Computed values

1. La<sub>2</sub>Zn<sub>2</sub>SbAsO<sub>2</sub> (P4mm, #99): DFT (r2SCAN) gap slope with pressure -14.2 meV/GPa, calculated gap slope with log volume 0.97 eV, calculated least direct gap slope with log volume 0.97 eV, hydrostatic bulk modulus 68.4 GPa
2. C<sub>16</sub>H<sub>12</sub>MnN<sub>8</sub> (C2/c, #15): r²SCAN+rVV10 (remark: without LO-TO splitting) highest zone-center phonon frequency 3193 cm⁻¹